r2SCAN+rVV10 run on BaPdSb2 [Cmcm] finished: number of electrons in occupied 5p states per Ba atom = 6.0, Ba 5p-band center vs. EF (occupied states) = -13.77 eV, number of electrons in occupied 4d states per Pd atom = 9.4, Pd 4d-band center vs. EF (occupied states) = -3.42 eV, number of electrons in occupied 5s states per Sb atom = 1.7, Sb 5s-band center vs. EF (occupied states) = -9.42 eV
GGA-PBEsol run on CrTa4NbB6 [P2/m, monoclinic] finished: computed energy band gap = 0.0 eV
PET-MAD-S 1.6 (machine-learned potential) run on NiSn [P6_3/mmc, hexagonal] (remark: without LO-TO splitting) finished: top zone-centre optical mode = 257 cm-1
r2SCAN+rVV10 run on CaAgTeBr [R-3m] finished: computed Eg^dir (with SOC) = 1.98 eV
r²SCAN run on Fe4N3 [I4/mmm], spins alternating (100) planes finished: computed energy band gap = 0.0 eV
r2SCAN+rVV10 run on film of Pd (111) on β-silicon nitride-structured Si3N4 (0001) (remark: this method failed its lab check) finished: W_sep = 2.41 J m⁻², effective work of adhesion min(W_sep, 2γ_metal) = 2.41 J m⁻², equilibrium wetting angle θeq = 74 degrees
r²SCAN run on CaAu2ZnGa [I-4m2, tetragonal] finished: number of electrons in occupied 4p states per Ga atom = 2.8, Ga 4p-band center vs. EF (occupied states) = -3.46 eV
HSE06, on the structure from r2SCAN+U, of the electrons alone, at long wavelengths run on Sr2V3O9 [Cc, monoclinic] finished: refractive index = 1.964, optical anisotropy Δn = 0.043
r2SCAN+rVV10 run on Cu2MoSe4 [Ama2, orthorhombic] finished: density = 6.460 g/cm³, mean nearest-neighbour (NN) spacing = 2.391 Å, a = 6.936 Å, lattice constant b = 8.159 Å, c-axis lattice parameter = 9.793 Å
r2SCAN+U run on VO2 [C2/c], at 300 K finished: median phonon mean free path for heat conduction = 40 nm, median velocity of the phonons responsible for heat conduction = 3.5 km s⁻¹, median heat-carrier lifetime = 10 ps
r²SCAN run on NaIrIO6 [P312, trigonal] finished: net magnetic moment μ = 0.0 μB per atom
r2SCAN+rVV10 run on Rb3La2PaSe6 [C2/m, monoclinic] finished: net magnetic moment μ = 0.0 μB per atom
HSE run on diamond cubic Si [Fd-3m, cubic], Te–Sb defect pair (TeSi–SbSi) finished: spin magnetic moment in the +3 charge state = 0 Bohr magnetons, spin magnetic moment in the +2 charge state = 1 Bohr magnetons, spin magnetic moment in the +1 charge state = 0 Bohr magnetons, spin magnetic moment in the 0 charge state = 1 Bohr magnetons
r²SCAN run on BaCaIn2Sn2 [P-3m1, trigonal] finished: unscreened plasma frequency = 3.28 eV, Fermi velocity vF (rms) = 6.05 ×10⁵ m/s, interconnect figure of merit ρλ = 28.7 ×10⁻¹⁶ Ω m², minimum plasma frequency = 3.14 eV, maximum plasma frequency = 3.55 eV, resistivity–mean free path product along the best axis = 25.7 ×10⁻¹⁶ Ω m²
GGA-PBEsol run on alpha-Cu2As2O7 (remark: not the ground state; doubtful: the moment doesn't fit the electron count, so bands are partly filled on this k-mesh) finished: average DOS within approximately ±0.4 eV of the Fermi level = 0.260 states/eV per atom, spin polarization around the Fermi energy = -4.95 %, highest spin moment of any atom = 0.549 Bohr magnetons
r²SCAN run on Sc6Ge2SeS3 [C2/m, monoclinic] finished: nearest-neighbour Sc–S distance = 2.62 Å, nearest-neighbour Sc–Ge distance = 2.64 Å, nearest-neighbour Sc–Se distance = 2.74 Å